DFT results

Crystal, Space group, Functional, Rigidity modulus [GPa], Elastic modulus (E) [GPa], Poisson ratio, Calculated density [g/cc], Bulk modulus [GPa], Universal anisotropy index A^U
trigonal Sc3Cu2Ga, "P-3m1, trigonal", DFT-r2SCAN, 44.1, 114, 0.30, 5.22, 92.9, 1.0